Crystal	Symmetry	Method	Result
HfZrZn2	P4/mmm	r2SCAN	unit cell volume 71.96 Å³; number of formula units Z 1; volume per atom 17.99 Å³
ordered ZnS0.25Se0.25Te0.5	P2/m, no. 10	PBE	unit cell volume 167.5 Å³; number of atoms in the cell 8; volume per atom 20.94 Å³
Ti4N	Cmmm	MS-PBEl	unit cell volume (10 atoms) 147.2 Å³
Ca3Pt4Zn7	C2/m	r2SCAN	unit cell volume 507.1 Å³; number of atoms in the cell 28
K2N6Re2Zr	C2/m, no. 12	r2SCAN	unit cell volume (Z = 2) 384.6 Å³
Sr2Au6In	Fm-3m	PET-MAD-S 1.6 (machine-learned potential)	unit cell volume 860.1 Å³; number of atoms in the cell 36
Ag5S3	I4/m, no. 87	r²SCAN+rVV10	unit cell volume (Z = 4) 627.2 Å³
cubic GeMg2	-	PET-OMAD-S (machine-learned potential)	unit cell volume (12 atoms) 257.1 Å³
Dy2O3	Ia-3	RPBE	unit cell volume 1246 Å³; number of formula units Z 16
AuBiKRb	Ama2, no. 40	mBEEF	unit cell volume 624.5 Å³; number of formula units Z 4
B2NbW	Amm2, no. 38	AM05	unit cell volume (8 atoms) 85.21 Å³
ordered Ba0.75Ca0.25S	Pm-3m, no. 221	PBE	unit cell volume 250.1 Å³; number of atoms in the cell 8
LaPS4Th2	P212121, no. 19	r²SCAN+rVV10	unit cell volume (Z = 4) 755.8 Å³
As3K7	P-6m2, no. 187	HSE06	unit cell volume 354.8 Å³; number of atoms in the cell 10
CdHgS2	R3m	PBEsol	unit cell volume (hexagonal axes) 300.2 Å³; number of formula units Z 3
HfO14Si3Y4	R-3m, no. 166	SevenNet-0+D3(BJ) (machine-learned potential)	unit cell volume (hexagonal axes, Z = 3) 719.4 Å³
BaSrC2O6	Pm	LDA	unit cell volume (10 atoms) 136.2 Å³
Al4Ni2TaTi	Pmm2, no. 25	LDA	unit cell volume (Z = 1) 109.9 Å³
V2W2CN	I-4m2	SevenNet-l3i5 (machine-learned potential)	unit cell volume (12 atoms) 140.2 Å³; volume per atom 11.68 Å³
Mg4NiZn3	P4/mmm, no. 123	r²SCAN+rVV10	unit cell volume (Z = 1) 129.5 Å³; volume per atom 16.18 Å³
HfN4Ti2	Fd-3m, no. 227	r2SCAN	unit cell volume (Z = 8) 647.4 Å³
AlHfNiZn	P63mc, no. 186	MACE-MPA-0 (machine-learned potential)	unit cell volume 123.0 Å³; number of atoms in the cell 8
cubic ReO3	Pm-3m	PET-OMat-S (machine-learned potential)	unit cell volume 54.46 Å³; number of atoms in the cell 4
sphalerite (SZn)	-	PBE	unit cell volume (8 atoms) 161.3 Å³
MgO7P2Sr	C2, no. 5	PBEsol	unit cell volume 268.5 Å³; number of formula units Z 2; volume per atom 12.21 Å³
Ge3N4	I-43d, no. 220	PBE	unit cell volume 325.3 Å³; number of formula units Z 4; volume per atom 11.62 Å³
Al2As5GaIn2	C2/m, no. 12	PET-MAD-S 1.6 (machine-learned potential)	unit cell volume 404.5 Å³; number of formula units Z 2
CuHfS3Tl	Cmcm, no. 63	r2SCAN	unit cell volume (Z = 4) 515.0 Å³; volume per atom 21.46 Å³
Xe	Fmmm, no. 69	rev-vdW-DF2	unit cell volume (8 atoms) 529.5 Å³
InNiPdSiSr	Pma2, no. 28	PBEsol	unit cell volume (Z = 4) 379.5 Å³
ordered Sc0.5Al0.5N	C2/m, no. 12	PBE	unit cell volume (16 atoms) 161.7 Å³
CuPSSi	Pca21, no. 29	r2SCAN	unit cell volume (Z = 4) 283.4 Å³